According to derived from HSE06 and from a hydrogen-like model (on r2SCAN+rVV10's band mass), Li substituting for Zn (LiZn) in CdZn2Se3 [#9] has an energy distance of the dopant acceptor level from the valence or conduction band edge, whichever is closer of 0.08 eV.